First-principles data

HfSeS/HfSSe heterobilayer by r2SCAN+rVV10 with HSE06 band edges (remark: this method failed a lab check: barrier for holes) → valence band lineup (HfSSe measured from HfSeS) -0.064 eV
Mo0.75W0.25Te2/ZrSeS heterobilayer by r2SCAN+rVV10 with HSE06 band edges (remark: unreliable, as it has next to no gap; this method failed a lab check: barrier for holes) → valence band lineup (ZrSeS measured from Mo0.75W0.25Te2) -1.118 eV
magnesium hydroxide/arsenene heterobilayer by r2SCAN+rVV10 with HSE06 band edges (remark: this method failed a lab check: barrier for holes) → valence band lineup (arsenene measured from Mg(OH)2) 0.0221 eV
PtO2 on WSi2N4 by r2SCAN+rVV10 with HSE06 band edges (remark: this method failed a lab check: barrier for holes) → valence band lineup (WSi2N4 measured from PtO2) 2.527 eV
BiClTe/tin disulfide heterobilayer by r2SCAN+rVV10 with HSE06 band edges (remark: this method failed a lab check: barrier for holes) → valence band lineup (SnS2 measured from BiClTe) -1.376 eV
hafnium disulfide/bismuth selenide heterobilayer by r2SCAN+rVV10 with HSE06 band edges (remark: this method failed a lab check: barrier for holes) → valence band lineup (Bi2Se3 measured from HfS2) 0.531 eV
germanium diiodide/PbFI heterobilayer by r2SCAN+rVV10 with HSE06 band edges (remark: this method failed a lab check: barrier for holes) → valence band lineup (PbFI measured from GeI2) -0.673 eV
copper tungsten sulfide/gallium germanium telluride heterobilayer by r2SCAN+rVV10 with HSE06 band edges (remark: this method failed a lab check: barrier for holes) → valence band lineup (GaGeTe measured from Cu2WS4) 0.969 eV
WSeTe on WSSe by r2SCAN+rVV10 with HSE06 band edges (remark: this method failed a lab check: barrier for holes) → valence band lineup (WSSe measured from WSeTe) -0.549 eV
HfNBr on CdPSe3 by r2SCAN+rVV10 with HSE06 band edges (remark: this method failed a lab check: barrier for holes) → valence band lineup (CdPSe3 measured from HfNBr) 0.773 eV
PtSeTe/MoSSe heterobilayer by r2SCAN+rVV10 with HSE06 band edges (remark: this method failed a lab check: barrier for holes) → valence band lineup (MoSSe measured from PtSeTe) -0.711 eV
magnesium bromide/tin diselenide heterobilayer by r2SCAN+rVV10 with HSE06 band edges (remark: this method failed a lab check: barrier for holes) → valence band lineup (SnSe2 measured from MgBr2) 1.54 eV